orthorhombic SrTiO (Amm2) by DFT (r2SCAN) → net magnetic moment 0.05 μB per formula unit
orthorhombic Sc4InSe6 (Cmcm) by DFT (r2SCAN) → total spin moment per formula unit 0.00 μB
orthorhombic Ti3GeO8 (C222) by DFT (r2SCAN) → magnetic moment 0.00 μB per formula unit
CeCuS2 (P21/c) by DFT (r2SCAN) → net magnetic moment 1.0 μB per formula unit
trigonal Sr(OH)2 (P-3m1) by r²SCAN+rVV10 → total spin moment per formula unit 0.00 μB
LaMnFeGe2 (I-4m2) by DFT (r2SCAN) → magnetic moment 0.00 μB/formula unit
trigonal Ca2ZrN2 (P-3m1) by r²SCAN+rVV10 → magnetic moment 0.00 μB per formula unit
Ba2MnGe2O8 (P4bm) by DFT (r2SCAN) (remark: another spin order may be lower) → net magnetic moment per formula unit 3.00 μB
YAc2RhO7 (Cmcm) by DFT (r2SCAN) (remark: the magnetic order is undecided) → magnetic moment 2.00 μB per formula unit
orthorhombic Fe3Ni3Al2 (Pmmm) by DFT (r2SCAN) → net moment per formula unit 9.55 μB
NaSr3VO6 (R-3c) by DFT (r2SCAN) → total spin moment 0.00 μB/formula unit
monoclinic NaCo2F7 (C2/c) by PBE+U → net magnetic moment per formula unit 0.00 μB